Computed values

formula & space group & system & expt. & method & remark & result \\
\hline
BaSm2W4O16 & C2/c & - & - & HSE06 & 4f moments left out & magnetic moment per atom 0.00 μ_B/atom \\
PtRh$_{3}$ & I4/mmm & neutral vacant Rh site (site 1 of 2), 32-site supercell & - & r2SCAN+D3(BJ) & - & DOS near E$_{F}$ (about ±0.4 eV) 1.436 states/eV per atom \\
PbSnIn$_{8}$ & C2/m & (010) in-plane biaxial strain of -2.4% & - & vdW-DF & - & DOS near E$_{F}$ (about ±0.2 eV) 0.446 states/eV per atom \\
Ta$_{2}$AgS$_{4}$ & P-3m1 & - & - & r2SCAN+rVV10 & - & interband contribution to ε$_{2}$ at 0.5 eV 0.04; interband contribution to ε$_{2}$ at 0.75 eV 0.00; interband contribution to ε$_{2}$ at 1 eV 0.14; interband contribution to ε$_{2}$ at 1.25 eV 1.8; interband contribution to ε$_{2}$ at 1.5 eV 2.7; interband contribution to ε$_{2}$ at 2 eV 2.9 \\
Ir$_{2}$Si & Fm-3m & (111) face, 12.9 Å thick & - & r2SCAN+SOC & - & DOS near E$_{F}$ (about ±0.2 eV) 0.800 states/eV per atom \\
In$_{2}$Te$_{3}$ & Imm2 & - & In2Te3 (F-43m): smallest direct gap 1.14 eV (298 K); In2Te3 (α, F-43m): band gap 1.12 eV (300 K, electrical) & GW (G₀W₀@r2SCAN) & - & computed E$_{g}$ (direct) 1.17 eV; Z factor at the valence band edge 0.74; quasi-particle pole strength at the conduction band bottom 0.78; computed band gap with SOC 1.09 eV; computed lowest direct bandgap including spin-orbit interaction 1.09 eV \\
NiSi$_{2}$P$_{3}$ & Cm & Cm ordering & - & BEEF-vdW & - & volume per atom 17.6 Å3/atom \\
NiMg$_{3}$ & P4$_{2}$/mnm & - & - & r2SCAN & - & volume per atom 19.6 Å3/atom \\
Mg3CdTe4 & P-4m2 & Mg vacancy, site 2f at 0.5 0.5 0.25 & - & HSE06 & further charges may be stable & (2+/0) thermodynamic transition level above the valence band edge 0.78 eV; (2+/0) thermodynamic transition level below the conduction band edge 1.99 eV; (0/1-) thermodynamic transition level above the valence band edge 0.90 eV; (0/1-) thermodynamic transition level below the conduction band edge 1.87 eV; (1-/2-) thermodynamic transition level above the valence band edge 1.03 eV; (1-/2-) thermodynamic transition level below the conduction band edge 1.74 eV \\
TiCu$_{3}$NaSe$_{4}$ & Cm & - & - & phonons at Γ and the response to a field (r2SCAN) & - & zero-frequency dielectric constant ε(0) given to AMSET 10.2; effective polar optical phonon energy 19 meV \\
SrFeSbO5 & C2/c & - & - & r2SCAN+U & elastically unstable & 11 component of the elastic stiffness tensor in Voigt notation 153 GPa; 12 component of the elastic stiffness tensor in Voigt notation 71.4 GPa; 13 component of the elastic stiffness tensor in Voigt notation 66.8 GPa; 22 component of the elastic stiffness tensor in Voigt notation 249 GPa; 23 component of the elastic stiffness tensor in Voigt notation 87.8 GPa; 33 component of the elastic stiffness tensor in Voigt notation 214 GPa \\
CrZnF$_{5}$ & C2/c & (001) face & - & r2SCAN+U & - & γ$_{surf}$ 0.56 J/m² \\